PET-OMat-S (machine-learned potential) run on PbCrS₂ [P4/nmm] finished: conventional cell volume = 182.1 Å³, number of formula units Z = 2
DFT-r2SCAN run on Ti6Ta3Au4C6H [R3m] finished: conventional cell volume (hexagonal axes) = 763.8 Å³, number of formula units Z = 3
DFT-r2SCAN run on Ti₂W [P-3m1] finished: conventional cell volume = 49.02 Å³, number of formula units Z = 1, volume per atom = 16.34 Å³
MACE-MPA-0 (machine-learned potential) run on TiVGe [I4/mmm] finished: conventional cell volume (12 atoms) = 181.6 Å³
AM05 run on L21 YAg₂In finished: conventional cell volume = 326.7 Å³, number of formula units Z = 4
LAK run on pyrochlore TlTaO₃ finished: conventional cell volume = 1248 Å³, number of atoms in the cell = 80, volume per atom = 15.60 Å³
DFT-r2SCAN run on LaMn₂Si₂ [I4/mmm] (remark: doubtful) finished: conventional cell volume = 174.3 Å³, number of atoms in the cell = 10
vdW-DF2 run on RuNiCuGa [F-43m] finished: conventional cell volume (16 atoms) = 221.0 Å³, volume per atom = 13.82 Å³
vdW-DF3-opt2 run on BaZnOS [Cmcm] finished: conventional cell volume (16 atoms) = 307.5 Å³
TM run on Zr₈SiGe₃ [P422] finished: conventional cell volume = 234.7 Å³, number of atoms in the cell = 12, volume per atom = 19.56 Å³
DFT-HSE06 run on Hf₂N [P-3m1] finished: conventional cell volume = 46.71 Å³, number of formula units Z = 1
SevenNet-l3i5 (machine-learned potential) run on fluorite-type CoSi2 [Fm-3m] finished: conventional cell volume = 154.6 Å³, number of atoms in the cell = 12, volume per atom = 12.88 Å³